First-principles data

* Ca3InN3 (space group Cmcm), (111) surface, ending in Ca over CaN: DFT-r2SCAN filled surface states above valence top 0.17 eV, tensile surface stress averaged over directions -1.0 N/m
* Gd₂WO₆(001) slab (space group P2₁2₁2₁, orthorhombic), O-terminated, with O, O and W beneath: DFT-r2SCAN filled surface states above valence top 0.55 eV, tensile surface stress averaged over directions 0.3 N/m
* Y₂WO₆(001) slab (space group P2₁2₁2₁, orthorhombic), terminated by 2 O, with O beneath: DFT-r2SCAN filled surface states above valence top 0.76 eV, tensile surface stress averaged over directions 1.5 N/m
* Li₅TaO₅(110) slab (space group C2/m, monoclinic), terminated by half a plane of O, with Li beneath: DFT-r2SCAN filled surface states above valence top 0.26 eV, tensile surface stress averaged over directions 0.5 N/m
* InCrF6 (space group R-3), (01-12) surface, ending in F over 2 F: r2SCAN+U filled surface states above valence top 0.82 eV, empty surface states below conduction bottom 0.14 eV, tensile surface stress averaged over directions 0.4 N/m
* NASICON-type AgSn₂(PO₄)₃(101̄4) slab, O-terminated, with O and Sn beneath: DFT-r2SCAN filled surface states above valence top 0.60 eV, empty surface states below conduction bottom 0.79 eV, tensile surface stress averaged over directions 1.4 N/m
* BaDyCuTe₃(001) slab (space group Cmcm, orthorhombic), terminated by half a plane of BaCuTe, with Te beneath: r2SCAN+rVV10 (remark: 4f levels left out) filled surface states above valence top 0.17 eV, tensile surface stress averaged over directions 0.0 N/m
* wadsleyite (Mg₂SiO₄), (120) facet, terminated by 2 O (out of Mg₄O₈), with Si, Mg₄O₆ (out of Mg₄O₈) and Si beneath: DFT-r2SCAN filled surface states above valence top 0.67 eV, empty surface states below conduction bottom 1.02 eV, tensile surface stress averaged over directions 1.0 N/m
* Sr₈Bi₄OF₂(103) slab (space group I4/mmm, tetragonal), terminated by half a plane of SrO, with Sr beneath: r2SCAN+rVV10 filled surface states above valence top 0.21 eV, empty surface states below conduction bottom 0.44 eV, tensile surface stress averaged over directions 0.1 N/m
* Y₂ScN₃(101) slab (space group Immm, orthorhombic), YN-terminated, with ScN beneath: DFT-r2SCAN filled surface states above valence top 0.22 eV, tensile surface stress averaged over directions 1.0 N/m
* NaHSeO₄(011) slab (space group P2₁/c, monoclinic), O-terminated, with O and O beneath: DFT-r2SCAN filled surface states above valence top 0.29 eV, tensile surface stress averaged over directions 0.2 N/m